monoclinic TiBa₂OF₆ in Cc / r2SCAN / isochoric specific heat at 298 K 0.475 J/(g K)
rhombohedral In₂Li₃ in R3̄m / r2SCAN / permittivity at 633 nm (ε1) 5.9 / permittivity at 633 nm (ε2) 17
SrCa2Te3 in P-3m1 / r²SCAN+rVV10 / shear modulus 25.8 GPa / Young's modulus 63.6 GPa / Poisson ratio 0.23 / density 4.53 g/cm³ / hydrostatic bulk modulus 39.9 GPa / universal anisotropy index 0.69
Al2Sn(BO3)2F2 in I41/amd, Si on B's site, in the growth that favours it most / r²SCAN with HSE06 band edges / formation energy with Fermi level at valence band top (charge +1) 0.66 eV / formation energy with Fermi level at valence band top (charge 0) 3.00 eV / formation energy with Fermi level at valence band top (charge -1) 6.16 eV
CsCl-type europium(II) sulfide / r2SCAN / magnetisation 1.78 T / spin polarisation at Fermi level 100 % [lab value: EuS (Fm-3m): saturation magnetisation 1.488 T (low temperature, T to 0 K)]
tetragonal AgThPO in P4/nmm / r2SCAN / mean electron effective mass 0.21 electron masses
orthorhombic Ga₂Sc₅Ge₂ in Cmce / r2SCAN / field gradient Vzz (Ga) 3.44 ×10²¹ V/m² / field gradient's asymmetry (Ga) 0.56 / quadrupole coupling size (Ga) 14.2 MHz / highest NQR line (Ga) 7.48 MHz / field gradient Vzz (Ge) 7.17 ×10²¹ V/m² / field gradient's asymmetry (Ge) 0.27
kappa-gallium(III) oxide in Pna2₁, negative charge carriers (e⁻) / HSE06 + SOC / Seebeck coefficient at 900 K (doping 1e+18 per cm³) -468 μV/K / Seebeck coefficient at 900 K (doping 1e+19 per cm³) -274 μV/K / Seebeck coefficient at 900 K (doping 1e+20 per cm³) -107 μV/K